DFT results

Q: What does r2SCAN give for Zr6Co5Cu (Immm)?
A: The nearest-neighbour bond length d(Zr–Co) is 2.78 angstrom and the nearest-neighbour bond length d(Zr–Cu) is 2.80 angstrom.

Task: estimate the r2SCAN result for CoMnTe (Cmcm) (remark: With all its spins parallel, the crystal lies 21 meV per spin above this order in r2SCAN+rVV10, which is far less than in the model. So its spins don't follow the model, and none of these values can be relied on).
Answer: ⟨μ_spin(Co)⟩ including induced moments 0.88 μB and ⟨μ_spin(Mn)⟩ including induced moments 3.47 μB

Q: What does r2SCAN+rVV10 give for I-42d CuInS2(110) on F-43m AlP(110) (remark: this method missed its lab check)?
A: The Ec(CuInS2) - Ec(AlP) is -0.83 eV.

Task: estimate the r2SCAN result for Pd4Au5Bi (C2/m).
Answer: imaginary part of the interband dielectric function at 0.5 eV 99, imaginary part of the interband dielectric function at 0.75 eV 72, imaginary part of the interband dielectric function at 1 eV 43, imaginary part of the interband dielectric function at 1.25 eV 35, imaginary part of the interband dielectric function at 1.5 eV 28 and imaginary part of the interband dielectric function at 2 eV 18